r²SCAN with HSE06 band edges gives the germanium self-interstitial in Ca$_4$GeP$_4$ (P4$_2$/nmc) (remark: further charges may be stable) a number of unpaired electrons in the +4 charge state of 0.00, a number of unpaired electrons in the +3 charge state of 1 and a number of unpaired electrons in the +2 charge state of 0.00.
r²SCAN+rVV10 gives Hg$_2$GaTe$_3$I (Pmn2$_1$) (temperature: 300) a maximum directional lattice thermal conductivity at 300 K from the Boltzmann transport equation with r2SCAN of 0.63 W/(m K), an average lattice thermal conductivity κ$_L$ at 300 K without isotope scattering (Boltzmann transport equation, r2SCAN) of 0.58 W/(m K), a proportion of heat-carrying phonon scattering due to four-phonon interactions in an r2SCAN BTE calculation at 300 K of 18.0 %, a phonon mean-free-path at a normalised accumulated thermal conductivity of 0.5 at 300 K (Peierls–Boltzmann equation, r²SCAN) of 40.3 nm, a κ$_{ph}$,a (300 K, r2SCAN BTE) of 0.50 W/(m K) and a r2SCAN lattice thermal conductivity κ$_L$ in the b direction at 300 K from the phonon Boltzmann equation of 0.63 W/(m K).
vdW-DF-cx predicts that a germanium atom occupying a gallium lattice site in GaNbO$_4$ (I-4) (1 in every 4 substituted) has a M$_{tot}$ per cell of 1 Bohr magnetons and a maximum local spin moment of 0.316 Bohr magnetons.
r²SCAN gives Ca3Ga2Si (Pnma) a V$_{zz}$ at the Si nucleus of 1.43 ×10²¹ V/m² and a Si quadrupolar asymmetry parameter η$_Q$ of 0.23.
r²SCAN+SOC predicts that MgZr$_4$Zn (P4/mmm) has a D(E) averaged from about 0.2 eV below to about 0.2 eV above E$_F$ of 0.899 states/eV per atom.
GGA-PBEsol gives BaZn(PO4)F (P21/c) a mean atomic volume of 14.8 Å³/atom.
r²SCAN+U predicts that Mn4W2O9 (Cc) has a mean atomic volume of 11.6 Å³/atom.
r²SCAN+rVV10 gives Y$_8$GeTe$_3$S$_3$ (R-3m) an optical reflectivity R at 450 nm of 27 %, an optical reflectivity R at 550 nm of 34 %, an optical reflectivity R at 633 nm of 40 % and an optical reflectivity R at 650 nm of 40 %.